DFT results

r2SCAN run on Hf5 Si3 [P63/mcm] finished: ħω_p = 3.0 eV, r.m.s. band velocity at the Fermi level = 0.43 ×10⁶ m/s, spin-summed Fermi-level DOS = 0.35 per eV per atom, Eliashberg coupling constant λ = 0.28, transport e-ph coupling strength (λtr) = 0.30, λtr-weighted median phonon energy = 14 meV
HSE06 run on Bi2 O2 Te1 [I4/mmm] finished: calculated electronic band gap = 0.28 eV
r2SCAN run on Ag2 Ge1 Hg1 S4 [Pna21] finished: magnetization M = 0.00 μB per atom
r²SCAN+rVV10 run on Hg2 In1 K1 Se4 [I222] finished: magnitude of e²qQ/h at the In site = 9.18 MHz, position of the highest-frequency peak in the indium NQR spectrum = 1.46 MHz, EFG Vzz (Se) = -32.0 ×10²¹ V/m², selenium electric field gradient (EFG) asymmetry parameter = 0.69
r2SCAN run on PrFeCo4 [P-6m2] finished: E_f = -0.01 eV atom⁻¹
r²SCAN+D3(BJ) run on Xe [Fm-3m], started as fcc finished: average volume per atom = 61.2 Å³/atom
r2SCAN run on Na8 O6 Pb1 [R-3] finished: electron effective mass m* = 0.39 m0
r²SCAN+rVV10 run on Ag1 Au1 Ba1 Se4 Sn1 [C2] finished: K/G = 2.73, P-wave velocity VP = 2.81 km s⁻¹, transverse sound velocity = 1.39 km s⁻¹, Debye velocity = 1.56 km s⁻¹, Debye temp. = 153 K, κ_min = 0.33 W/mK
r2SCAN run on Ag2 Ge1 S4 Sr1 [I222] finished: energy separation between the two highest valence bands = 1.74 eV
r2SCAN run on LiNbO3-type ZnTiO3 [R3c] finished: EST (electron) = 0.46 eV, depth of the electron polaron state below the conduction band minimum = 1.22 eV
r2SCAN run on Ba2Yb(BO3)2Cl [P21/m], (001) surface, ending in Ba over Cl finished: shift of the outer Ba atoms toward the vacuum, relative to the slab midplane = -0.16 Å
a search for hops corrected in HSE06 (with a learned potential, which alone relaxed some or all structures) run on LiCaAlF6 (LiCAF) (remark: here with no correction for the supercell's size) finished: F vacancy migration barrier for 3D diffusion (HSE06) = 1.059 eV
r²SCAN+rVV10 run on Bi2 Cs2 Pd1 [Cmcm] finished: modulus of rigidity (G) = 8 GPa, Young modulus = 21 GPa
derived from AMSET without the carriers' screening of phonons (r²SCAN's bands fitted to HSE06's, with spin-orbit coupling), and from the phonons' Boltzmann equation (r²SCAN+rVV10) run on Mg1 Te8 [C2], temperature: 300 finished: peak p-type ZT at 600 K with the lattice thermal conductivity scaled from 300 K = 1.61
r²SCAN+U run on IrV3O9 [C2/c] finished: mh at 5° to the (100) plane normal = 1.1 m0, hole effective mass along [010] = 3.2 m0, valence-band hole effective mass at an angle of 5° to c = 9.5 m0
r2SCAN run on Sn3 Y4 Zn1 [Pmm2] finished: calculated electronic band gap = 0.00 eV
r2SCAN run on Na3In3RuO8 [R-3m] finished: separation of the two highest valence bands in the VBM spin channel = 0.64 eV
r2SCAN run on Cu1 Ni1 Pt1 [I4mm] finished: average volume per atom = 12.6 Å³/atom
r²SCAN shifted to the HSE06 gap run on Ag1 O3 Te1 [P21/m] finished: direct absorption onset at α = 1 μm⁻¹ = 3.01 eV, calculated blueshift of the absorption onset from the bandgap = 0.32 eV, direct absorption onset at α = 10 μm⁻¹ = 3.49 eV, α_dir(589 nm) = 0.00 per μm, ideal solar conversion efficiency of a 0.5 micron thick PV cell without phonon-assisted absorption = 4.4 %
r2SCAN run on Rh2CuSb [Fm-3m] (remark: elastically unstable) finished: elastic stiffness constant C12 = 242 GPa, elastic stiffness constant C44 = 94.1 GPa
HSE06 run on (100) S2 Si1 Te3 Y6 surface [C2/m], film thickness 10.0 Å (remark: doubtful: it includes the strain energy of another functional's geometry) finished: E_surf = 1.20 J/m²
r²SCAN + SOC run on SrZnOTe [P63mc], electrons finished: S at carrier concentration 1e+18 cm⁻³ and T = 300 K = -304 μV K⁻¹, S at carrier concentration 1e+19 cm⁻³ and T = 300 K = -128 μV K⁻¹, S at carrier concentration 1e+20 cm⁻³ and T = 300 K = -48 μV K⁻¹, S at carrier concentration 1e+21 cm⁻³ and T = 300 K = -59 μV K⁻¹
LDA run on HfZr3Co4Pt4In4 [P-43m] finished: magnetization M = 0.21 μB per atom
PBEsol run on Ag1 Mg1 Pd1 Zn1 [F-43m] finished: electronic DOS in a window of about ±0.2 eV centered on the Fermi energy = 0.323 states/eV per atom, average Fermi velocity = 11.01 10⁵ m/s, modulus of rigidity (Hill average) = 28.64 GPa, VRH-averaged elastic modulus E = 79.13 GPa, single-crystal elastic constant C11 = 120.3 GPa, single-crystal elastic constant C12 = 106.9 GPa